DFT results

With MACE-MPA-0 (machine-learned potential), we obtain for YLuGe2O7 (C2) a volume of the unit cell of 309.4 Å³ and a number of atoms in the cell of 22. Calculations on Pd2OCl2 (I4_1/amd) with rev-vdW-DF2 yield a volume of the unit cell of 400.0 Å³, a number of atoms in the cell of 20 and a volume per atom of 20.00 Å³. Calculations on Zn3CuPtGd (R3m) with r2SCAN+rVV10 yield a volume of the unit cell (hexagonal axes) of 273.4 Å³ and a number of atoms in the cell of 18. Calculations on Au2ThF8 (P-1) with r2SCAN+rVV10 yield a volume of the unit cell (11 atoms) of 162.2 Å³ and a volume per atom of 14.75 Å³. Calculations on SnSrLi2Te4 (I-42m) with r2SCAN+rVV10 yield a volume of the unit cell of 506.2 Å³ and a number of atoms in the cell of 16. Calculations on ordered In0.25Ga0.125Al0.625N (P3m1) with PET-MAD-S 1.6 (machine-learned potential) yield a volume of the unit cell of 188.3 Å³ and a number of atoms in the cell of 16. Calculations on Au3Sr2As (Fmmm) with r2SCAN+rVV10 yield a volume of the unit cell (48 atoms) of 1183 Å³ and a volume per atom of 24.64 Å³. Calculations on Na6SbBi (P-6m2) with PBE yield a volume of the unit cell (Z = 1) of 245.1 Å³. Calculations on chalcopyrite InCuSe2 (I-42d) with PBE yield a volume of the unit cell of 420.7 Å³ and a number of atoms in the cell of 16. With PBEsol, we obtain for Hf3Si3N8 (R3) a volume of the unit cell (hexagonal axes) of 481.6 Å³, a number of atoms in the cell of 42 and a volume per atom of 11.47 Å³. With r2SCAN, we obtain for AlInZnO4 (Cmcm) a volume of the unit cell of 322.3 Å³, a number of formula units Z of 4 and a volume per atom of 11.51 Å³. Calculations on Cs3RbK2I6 (C2/m) with r2SCAN+rVV10 yield a volume of the unit cell of 1209 Å³ and a number of atoms in the cell of 24.